Computed values

* manganese selenite (space group Pnma, #62): r2SCAN+U fit to orders, Monte Carlo Néel temperature from energy mapping 39 K [experimental value: Néel temperature = 51 K (orthorhombic perovskite)]
* Li5Ni2O2F5 (space group I4/mmm): r2SCAN+U fit to orders, Monte Carlo Néel temperature from energy mapping 142 K
* KSr2GdTe4 (space group I4/mmm), transition: Néel: r2SCAN+rVV10 fit to orders, Monte Carlo Néel temperature from energy mapping 9 K
* molybdenum trifluoride (space group R-3c, #167), transition: Néel: r2SCAN fit to orders, Monte Carlo Néel temperature from energy mapping 135 K [experimental value: Néel temperature = 185 K (NMR)]
* Ba2FeTaO6 (space group P4/mmm), transition: Néel: r2SCAN fit to orders, Monte Carlo Néel temperature from energy mapping 485 K